r²SCAN predicts that triclinic LaGdCl6 (P-1) has a cell volume V (Z = 2) of 413.0 Å³ and a volume per atom of 25.81 Å³.

PBE gives Sc2TaNbO8 (Cmmm) a cell volume V of 291.0 Å³ and a number of atoms in the cell of 24.

r²SCAN gives tetragonal BaZnPb2 (I4/mmm) a cell volume V (16 atoms) of 481.0 Å³.

rev-vdW-DF2 gives trigonal HfZrS4 (P3m1) a cell volume V of 135.0 Å³, a number of formula units Z of 1 and a volume per atom of 22.49 Å³.

r²SCAN predicts that Ba2RhPd3Ge4 (P-4m2) has a cell volume V (10 atoms) of 209.6 Å³.

LDA predicts that cubic Ti5Pt3 (Im-3m) has a cell volume V of 238.9 Å³ and a number of formula units Z of 2.

MS1 predicts that monoclinic Nb2Ta (C2/m) has a cell volume V (6 atoms) of 106.4 Å³ and a volume per atom of 17.73 Å³.

PBEsol gives SnMg (Fm-3m) a cell volume V (Z = 4) of 205.1 Å³.

PBEsol gives hexagonal RbAu5 (P6/mmm) a cell volume V (Z = 1) of 127.7 Å³.

PBEsol gives cubic NiTe2 (Pa-3) a cell volume V (12 atoms) of 251.4 Å³ and a volume per atom of 20.95 Å³.

PBE+D3 predicts that orthorhombic LiMgPO4 (Pnma) has a cell volume V (Z = 4) of 279.7 Å³ and a volume per atom of 9.990 Å³.

vdW-DF-cx gives K7O2Br3 (I4/mmm) a cell volume V of 714.2 Å³ and a number of atoms in the cell of 24.

PBE gives trigonal LaTiAl2O6 (P-3m1) a cell volume V (Z = 1) of 118.6 Å³ and a volume per atom of 11.86 Å³.

PBE predicts that BaPb3S2O10 (Cm) has a cell volume V (Z = 2) of 553.7 Å³.

r²SCAN predicts that orthorhombic PrRhS3 (Cmcm) has a cell volume V of 383.4 Å³, a number of formula units Z of 4 and a volume per atom of 19.17 Å³.

PBEsol gives Cr2TiTa2C5 (R3m) a cell volume V (hexagonal axes, 30 atoms) of 292.8 Å³ and a volume per atom of 9.759 Å³.

PBE predicts that orthorhombic NaCu4S3 (Cmcm) has a cell volume V (32 atoms) of 560.0 Å³ and a volume per atom of 17.50 Å³.

rVV10 gives hexagonal La5Ge3 (P6_3/mcm) a cell volume V of 497.8 Å³ and a number of atoms in the cell of 16.

r²SCAN predicts that BaZnGe (Pnma) has a cell volume V of 301.2 Å³ and a number of atoms in the cell of 12.

MACE-MPA-0 (machine-learned potential) gives tetragonal KLaZr2O6 (P4/mmm) a cell volume V (10 atoms) of 145.5 Å³.

MACE-MPA-0 (machine-learned potential) gives tetragonal TaMoNi12Ga2 (I4/mmm) a cell volume V (32 atoms) of 375.7 Å³.

r²SCAN predicts that B2 LaTe has a cell volume V (Z = 1) of 61.37 Å³.

r²SCAN predicts that orthorhombic Nb3V2Rh (Cmmm) has a cell volume V of 376.3 Å³ and a number of atoms in the cell of 24.

r²SCAN gives CsCl-type TlCl a cell volume V (Z = 1) of 56.56 Å³.

r²SCAN gives triclinic Sr2MnN3 (P-1) a cell volume V (Z = 2) of 185.2 Å³.

PBE gives L10 PdZn a cell volume V (Z = 1) of 28.84 Å³.

PET-OMAD-S (machine-learned potential) predicts that Mg3Cd3S5Se (P3m1) has a cell volume V (Z = 1) of 228.5 Å³.

PET-OMat-S (machine-learned potential) predicts that Ni2HgSi (P4/mmm) has a cell volume V of 53.97 Å³ and a number of formula units Z of 1.

MS0 gives cubic HfRh2Zn (Fm-3m) a cell volume V of 237.2 Å³, a number of atoms in the cell of 16 and a volume per atom of 14.82 Å³.

r²SCAN gives monoclinic VSbO5 (C2/c) a cell volume V of 402.9 Å³ and a number of formula units Z of 4.

PBE gives trigonal ZrTiVN3 (P3m1) a cell volume V of 60.99 Å³ and a number of atoms in the cell of 6.

r²SCAN gives cubic SnOSe (P2_13) a cell volume V of 206.3 Å³, a number of formula units Z of 4 and a volume per atom of 17.20 Å³.